DFT results

Formula, Space group, Case, Theory, Result
Sr2In3Sn, Cm, -, r2SCAN meta-GGA, worst-axis ρ0λ 40.5 ×10⁻¹⁶ Ω m²
MnNi2, Cm, -, optPBE-vdW, formation energy -0.09 eV per atom
K2AgPuCl8, P-1, -, r2SCAN+U, average Bader charge of K 0.88 e; average Bader charge of Ag 0.85 e; average Bader charge of Pu 2.30 e; average Bader charge of Cl -0.61 e
Ba2Gd(BO3)2Cl, P21/m, "(101) surface, ending in Cl over 2 O, from the bulk band edges", r2SCAN meta-GGA, E_vac − E_CBM 1.43 eV
BaCuScS3, Cmcm, -, HSE06 hybrid DFT, formation energy -1.84 eV per atom
BaNi2Ge, Pmmn, -, r2SCAN meta-GGA, "Drude plasma frequency 3.46 eV; root-mean-square Fermi velocity 4.55 ×10⁵ m/s; product of electrical resistivity ρ and carrier mean free path λ 20.6 ×10⁻¹⁶ Ω m²; minimum plasma frequency 1.36 eV; ωp,max 4.24 eV; ρλ product along the best axis 13.8 ×10⁻¹⁶ Ω m²"
Pb2UO2(PO4)2, P-1, -, r2SCAN meta-GGA, shear modulus G 23 GPa; elastic modulus (E) 60 GPa
Co4Ni3Pd, P4/mmm, -, r2SCAN meta-GGA, crystallographic density Dx 9.54 g/cc; formation energy with respect to competing phases 47 meV atom⁻¹; cohesive energy 4.60 eV per atom; N(EF) 0.64 per eV per atom
CdHg2ZnTe4, Cm, -, r2SCAN meta-GGA, me* 0.03 mₑ
KClF6, R-3, -, r2SCAN meta-GGA, potassium phonon band centre 96 1/cm; chlorine phonon band centre 469 1/cm; fluorine phonon band centre 237 1/cm
C10H8N4O3S, P21, -, r2SCAN+rVV10, distance between the nearest hydrogen and nitrogen atoms 1.02 Å; distance between the nearest carbon and hydrogen atoms 1.08 Å; distance between the nearest carbon and oxygen atoms 1.22 Å; distance between the nearest carbon and nitrogen atoms 1.32 Å; smallest nitrogen–nitrogen separation d_min 1.36 Å; smallest carbon–carbon separation d_min 1.38 Å
sodium bismuth fluoride, P4/mmm, -, SevenNet-l3i5 (machine-learned potential), polycrystalline shear modulus in the Voigt-Reuss-Hill approximation 26.58 GPa; Young's modulus (Voigt–Reuss–Hill average) 69.11 GPa; elastic stiffness c11 129.0 GPa; elastic stiffness c12 50.62 GPa; elastic stiffness c13 24.47 GPa; elastic stiffness c33 82.80 GPa